[MACE-MPA-0 (machine-learned potential)] rhombohedral intermetallic La2Co2Ga (R-3m) (remark: without LO-TO splitting): highest zone-center phonon = 230 cm-1
[HSE06 + SOC] Ba3GeO5 (P-43m), electrons: Seebeck coefficient at 300 K (doping 1e+18 per cm³) = -378 μV/K, Seebeck coefficient at 300 K (doping 1e+19 per cm³) = -190 μV/K, Seebeck coefficient at 300 K (doping 1e+20 per cm³) = -57 μV/K
[r2SCAN] Ni5InSb (P4/mmm): resistivity times mean free path along worst axis = 31.0 ×10⁻¹⁶ Ω m²
[r2SCAN+rVV10] monoclinic Y6BiSb3Te2 (C2/m): volume = 29.6 Å³/atom
[r2SCAN+rVV10] rhombohedral HgAsP (R3m): electron mass (in the ab plane) = 0.22 m_e, electron mass (along c) = 0.26 m_e
[r2SCAN+rVV10] rhombohedral Y3Se2 (yttrium selenide) (R-3m): resistivity times mean free path along worst axis = 30.8 ×10⁻¹⁶ Ω m², spin polarisation of current = 32 %
[r2SCAN] tetragonal Y2MnCoSi2 (yttrium manganese cobalt silicide) (P-4m2): log moment slope with log volume = 1.23, hydrostatic bulk modulus = 88.6 GPa
[r2SCAN] orthorhombic intermetallic Y2MgCu (Cmcm): field gradient Vzz (Cu) = 1.93 ×10²¹ V/m², field gradient's asymmetry (Cu) = 0.09, quadrupole coupling size (Cu) = 10.3 MHz, highest NQR line (Cu) = 5.15 MHz
[r2SCAN + SOC] NaCl-type dysprosium antimonide, hole-type charge carriers (remark: The undoped crystal's own electrons and holes change the coefficient by 10 μV/K or more up to 10²¹ per cm³ at 300 K, up to 10²¹ at 600 K and up to 10²¹ at 900 K, and the second set's often at heavier doping and lower temperature too. Those values, of which some even have their sign reversed, hang on the overlap, and on giving electrons and holes the same relaxation time. r2SCAN can close a real gap. In the DFT code and without spin-orbit coupling, HSE06 gives these bands no gap): Seebeck coefficient at 300 K (doping 1e+18 per cm³) = -7 μV/K, Seebeck coefficient at 300 K (doping 1e+19 per cm³) = -7 μV/K, Seebeck coefficient at 300 K (doping 1e+20 per cm³) = -6 μV/K, Seebeck coefficient at 300 K (doping 1e+21 per cm³) = 3 μV/K
[HSE06 + SOC] SnBS3 (P21/c), holes: Seebeck coefficient at 300 K (doping 1e+18 per cm³) = 654 μV/K, Seebeck coefficient at 300 K (doping 1e+19 per cm³) = 455 μV/K, Seebeck coefficient at 300 K (doping 1e+20 per cm³) = 261 μV/K, Seebeck coefficient at 300 K (doping 1e+21 per cm³) = 90 μV/K
[r2SCAN] orthorhombic Pd2BiSb (palladium bismuth antimonide) (Pbcm): unscreened plasma energy of free electrons = 5.64 eV, least unscreened plasma energy over polarisations = 5.49 eV, lowest plasmon = 14.39 eV, plasmonic quality −ε1/ε2 at 633 nm = 1.1, sunlight absorbed by an opaque piece = 27 %, daylight through a 10 nm film = 29 %
[PET-OMat-S+D3(BJ) (machine-learned potential)] Cd4Zn4S7Se (P3m1): volume = 22.6 Å³/atom